1. Ce$_3$Tl in Pm$\bar{3}$m, cubic: r²SCAN N(E$_F$) with SOC 1.90 per eV per atom
2. Cr$_9$CoB$_6$ in I4/m, tetragonal: GGA-PBEsol volume per atom 8.8 Å3/atom
3. LaFeRuGe$_2$ in I$\bar{4}$m2, tetragonal: r²SCAN mean Bader charge on lanthanum atoms 1.51 e, mean Bader charge on iron atoms 0.30 e, mean Bader charge on ruthenium atoms -0.63 e, mean Bader charge on germanium atoms -0.59 e
4. A15 Nb$_3$Si in Pm$\bar{3}$n, cubic, uniaxial strain ε = +1.6% along [001]: sX-LDA mean density of states in a window of roughly ±0.2 eV centred on E$_F$ 0.986 states/eV per atom
5. FeCl$_2$F$_2$ in Cmmm, orthorhombic: r2SCAN+U+rVV10 electron effective mass along c 0.22 mₑ
6. La$_2$NiCuZn$_4$ in Amm2, orthorhombic: r²SCAN (ρλ)_max (worst transport axis) 35.3 ×10⁻¹⁶ Ω m²
7. HfSi$_5$N$_8$ in I$\bar{4}$, tetragonal, +3% equibiaxial strain in (001), other strain components zero: SCAN+rVV10 computed direct band gap 3.587 eV
8. CeCdBi2 in I4/mmm: r2SCAN+rVV10 site-projected magnetic moment of Ce 1.12 Bohr magnetons